[Boltzmann equation in r2SCAN] CuAlSeS in #24: proportion of the phonon thermal conductivity due to interband tunnelling at 300 K in r2SCAN = 2.38 %, κ_L anisotropy (max/min) at 300 K from the r²SCAN phonon BTE = 1.05, lattice thermal conductivity along the least conductive direction at 300 K (BTE, r2SCAN) = 4.97 W/mK, mean fractional phonon linewidth ⟨Γ/ω⟩ at T = 300 K from r²SCAN = 2.7 %, Tr(κ_L)/3 at 300 K from DFT (r2SCAN) and the Boltzmann transport equation = 5.12 W/mK